Task: estimate the DFT-HSE06 result for Ag2Cu2F7 [C2/m].
Answer: maximum magnitude of the atomic-sphere moment μ(Cu) 0.79 μB and maximum magnitude of the atomic-sphere moment μ(Ag) 0.32 μB

Task: estimate the DFT-HSE06 result for C18H26CuN4O4 [P-1].
Answer: maximum magnitude of the atomic-sphere moment μ(Cu) 0.72 μB

Q: What does DFT-HSE06 give for MnSbO4 [Cmmm]?
A: The maximum magnitude of the atomic-sphere moment μ(Mn) is 3.36 μB.

Task: estimate the DFT-HSE06 result for FeIn2SbO7 [Imma].
Answer: maximum magnitude of the atomic-sphere moment μ(Fe) 4.06 μB

Q: What does DFT-HSE06 give for Ba2ScGeO6 [Fm-3m]?
A: The maximum magnitude of the atomic-sphere moment μ(O) is 0.17 μB.

Task: estimate the DFT-HSE06 result for AuGeF6 [P-1].
Answer: maximum magnitude of the atomic-sphere moment μ(Au) 0.65 μB

Task: estimate the DFT-HSE06 result for SrCoO3 [R-3m].
Answer: maximum magnitude of the atomic-sphere moment μ(Co) 2.62 μB
In experiments on SrCoO3 (cubic perovskite, Pm-3m), the ordered moment is 2.5 μB (single crystal, for Co, high-pressure synthesis).

Task: estimate the DFT-HSE06 result for K3Co2Cl2F5 [Imm2].
Answer: maximum magnitude of the atomic-sphere moment μ(Co) 2.62 μB